Computed values

Formula, Symmetry, Case, Functional, Remark, Result
Y4GeTe2S, P2/m, -, r²SCAN+rVV10, -, C_abs/V of a small sphere in water (400–700 nm) 16 μm²/μm³; C_abs/V of a small sphere in water (700–1350 nm) 12 μm²/μm³
tetragonal BiOCl, -, Cl-site S, r²SCAN+rVV10 with HSE06 band edges, further charges may be stable, N_unpaired (q = +3) 2; N_unpaired (q = +1) 0.00; N_unpaired (q = -1) 0.00
Tc5BeSi2, I4/mcm, (100) surface, DFT-r2SCAN, -, surface energy σ 2.84 J/m²
Ca2SnBi6, C2/m, -, r²SCAN+rVV10, -, unscreened plasma energy of the conduction electrons 3.90 eV; lowest principal unscreened plasma frequency 3.12 eV; energy of the lowest plasmon mode 13.11 eV; plasmonic quality factor −ε_1/ε_2 at 633 nm 0.44; solar absorptance of an opaque sample 33 %; visible transmittance T_vis at a film thickness of 10 nm 18 %
ZrH2Cl6, C2/c, -, r²SCAN+rVV10, -, H–Cl nearest-neighbor distance 1.30 Å; Zr–Cl nearest-neighbor distance 2.33 Å
Mg3Ni4Ga2, C2/m, -, DFT-r2SCAN, -, elastic stiffness constant C46 13.4 GPa
BePd/3C-SiC(100) stack, -, -, r²SCAN with HSE06 band edges, this method failed its lab check, n-type SBH 0.57 eV; p-type SBH 1.65 eV
amorphous Fe55P19Co18B8, -, -, DFT-r2SCAN, a learned potential made the glass, mass density (ρ) 7.20 g/cc
Ra2UTiO6, I4/mmm, -, r²SCAN+U, -, average Bader charge of Ra 1.61 e; average Bader charge of U 2.72 e; average Bader charge of Ti 2.07 e; average Bader charge of O -1.34 e
weberite-type Ca2Sb2O7, -, Mössbauer hyperfine parameters of 121Sb, DFT-r2SCAN, -, site-averaged isomer shift δ_IS (rel. to InSb) 8.47 mm/s
ScMoO4F, Pnma, -, G₀W₀@r²SCAN, -, "calculated minimum direct gap minus fundamental gap from G0W0, excluding exciton binding 0.00 eV"
NbVAu, Cm, -, DFT-r2SCAN, -, largest sphere-integrated spin magnetisation 1.68 μB
Ag2GeO3, Cmc2_1, valence-band holes, HSE06+SOC, -, Seebeck coefficient S at room temperature and doping concentration 1e+18 cm⁻³ 597 uV/K; Seebeck coefficient S at room temperature and doping concentration 1e+19 cm⁻³ 400 uV/K; Seebeck coefficient S at room temperature and doping concentration 1e+20 cm⁻³ 215 uV/K; Seebeck coefficient S at room temperature and doping concentration 1e+21 cm⁻³ 93 uV/K
BaWF7, P2_1/c, -, r²SCAN+U, -, average volume per atom 15.4 Å³ per atom
PbHg2ZnTe4, P-4m2, -, MS-B86bl, -, average volume per atom 36.6 Å³ per atom
Tl2PdCl4, P4/mmm, -, r²SCAN+rVV10, -, heat capacity per unit mass at constant volume and 298 K 0.253 kJ/(kg K)